DFT results

| Crystal | Symmetry | Functional | Result |
|---|---|---|---|
| Ba2Pd2TeSe | C2/m, No. 12 | SevenNet-0 (machine-learned potential) | unit cell volume 685.5 Å³; number of formula units Z 4 |
| AlVO4 (aluminum vanadate) | P2/c, No. 13 | PET-OMat-S (machine-learned potential) | unit cell volume (Z = 2) 113.7 Å³ |
| SrCuAl3 | Fmm2 | HSE06 | unit cell volume (Z = 4) 409.1 Å³ |
| ZrTaNbMoS8 | Cm, No. 8 | rev-vdW-DF2 | unit cell volume 471.4 Å³; number of formula units Z 2 |
| Pd6Pt2ZnCd3 | I4mm, No. 107 | PET-OMat-S (machine-learned potential) | unit cell volume 390.6 Å³; number of formula units Z 2 |
| NaAlSe2 | I4/mcm, No. 140 | r2SCAN | unit cell volume (16 atoms) 368.4 Å³ |
| HfPd3Al2 | P-3m1, No. 164 | PBEsol | unit cell volume 185.2 Å³; number of atoms in the cell 12; volume per atom 15.43 Å³ |
| AuInSn2 | P-3m1, No. 164 | PBE | unit cell volume (4 atoms) 111.7 Å³ |
| Li2O | Fm-3m | PET-OMat-S (machine-learned potential) | unit cell volume 99.00 Å³; number of formula units Z 4 |
| KMgAlF6 | P4/nmm, No. 129 | r2SCAN | unit cell volume (Z = 2) 225.5 Å³ |
| TiZrTa2Si2 | I4mm | N12 | unit cell volume 203.5 Å³; number of atoms in the cell 12 |
| RaSrCaSeO6 | F-43m, No. 216 | r2SCAN | unit cell volume 547.6 Å³; number of formula units Z 4; volume per atom 13.69 Å³ |
| SrRh6Sn3Sb | P-6m2, No. 187 | r2SCAN | unit cell volume 203.1 Å³; number of atoms in the cell 11 |
| titanium tin carbide MAX phase | - | OFR2 | unit cell volume (8 atoms) 117.6 Å³ |
| Rb5Ti2F12 | P1, No. 1 | r2SCAN+U | unit cell volume (Z = 1) 365.9 Å³ |
| Ta4AuC2As | P-6m2 | PET-OMat-S (machine-learned potential) | unit cell volume 117.5 Å³; number of formula units Z 1; volume per atom 14.69 Å³ |
| Ca2MgSi2O7 (dicalcium magnesium disilicate) | P21/c, No. 14 | HSE06 | unit cell volume (48 atoms) 603.4 Å³ |
| Sc4AlBiN2 | Amm2, No. 38 | PBEsol | unit cell volume (16 atoms) 265.0 Å³; volume per atom 16.56 Å³ |
| BaAgAu2Zn | I-4m2, No. 119 | PBEsol | unit cell volume (10 atoms) 228.1 Å³ |
| MgHgPb2S2Se2 | P2/m | MACE-MPA-0 (machine-learned potential) | unit cell volume 202.7 Å³; number of formula units Z 1; volume per atom 25.33 Å³ |
| Na2O2 (sodium peroxide) | P42/mnm, No. 136 | r2SCAN+rVV10 | unit cell volume 124.9 Å³; number of formula units Z 2 |
| Cs3W2Mo4As6 | I4/mmm, No. 139 | r2SCAN | unit cell volume (Z = 2) 732.3 Å³ |
| NaLiMgMn3O8 | R3m, No. 160 | PBE | unit cell volume (hexagonal axes, 42 atoms) 451.6 Å³ |
| AgIn | Pmmn, No. 59 | r2SCAN | unit cell volume (Z = 2) 82.32 Å³ |